crystal, symmetry, method, colour CIELAB (L*), colour CIELAB (a*), colour CIELAB (b*), colour CIELAB (C*)
CaLa2Ni2, "P4/mbm, tetragonal", r²SCAN, 82, -3, 6, 7
Mg3Pt2Ga, "Ibam, orthorhombic", r²SCAN, 87, -1, 4, 4
Y6Cu2Au, Immm, r²SCAN, 80, 2, 2, 3
LaPtIn3, I4mm, r²SCAN, 78, 0.00, 1, 1
Ta3Nb5, P4/mmm, r²SCAN, 74, 2, -4, 4
Y2CoPd, "P4/mmm, tetragonal", r²SCAN, 75, 1, 1, 2
Lu3Pt4, "R-3, rhombohedral", r²SCAN, 79, -2, 5, 5
MoIn4, "Im-3m, cubic", r²SCAN, 76, -2, 4, 4
CaLa2Si2, P4/mbm, r²SCAN, 75, 4, 1, 4
Mg3TaPt4, P4/mmm, r²SCAN, 82, 2, 4, 5
Sn5Sb4Se, "I4/mmm, tetragonal", r2SCAN+rVV10, 91, 0.00, 0.00, 0.00
Na6PdAu2, R-3m, r²SCAN, 83, -3, 10, 11
Zr5Hg3, "P4/mmm, tetragonal", r²SCAN, 78, 0.00, 2, 2
Ag4Se2S, C2/m, r²SCAN, 65, -4, 0.00, 4
CrMnAs, F-43m, r²SCAN, 68, -1, -2, 3
Au6Ga2Ge, "C2/m, monoclinic", r²SCAN, 89, 0.00, 4, 4
SbTe2, "P-3m1, trigonal", r2SCAN+rVV10, 79, -5, -9, 10
Ni2B, "Fm-3m, cubic", r²SCAN, 80, 4, 11, 12
Cr2As, "P4/nmm, tetragonal", r²SCAN, 72, -3, 1, 4
ThRu3Si2, "P6/mmm, hexagonal", r²SCAN, 77, 3, 6, 7
ScNb2C2, "C2/c, monoclinic", r²SCAN, 73, 1, 4, 5
NbMoCr4, F-43m, r²SCAN, 84, -1, 1, 1
BaPd3Bi, "Imma, orthorhombic", r2SCAN+rVV10, 76, -2, 2, 3
ZrMnGe, "P4/nmm, tetragonal", r²SCAN, 75, 2, 3, 3
SrSn4Se8, "R-3m, rhombohedral", r2SCAN+rVV10, 59, -1, -4, 4
NiSnAs, "Pmn21, orthorhombic", r²SCAN, 82, 1, 1, 2
TiMnC, P-62m, r²SCAN, 80, -2, 3, 4
ScNi4Si, "Cmmm, orthorhombic", r²SCAN, 80, 2, 5, 6
VRuIr, Cmcm, r²SCAN, 84, 1, -2, 3
AuCu3-type LuPt3, -, r²SCAN, 79, -4, -9, 10
YWB3, P21/m, r²SCAN, 74, 1, 2, 2
Y3RhPt2ZnIn2, Amm2, r²SCAN, 72, 4, -7, 8